Calculated properties

α-Fe2O3 (No. 167); r²SCAN+U; largest altermagnetic splitting 0.42 eV; lead of the best altermagnetic order over the best other 69.9 meV per magnetic atom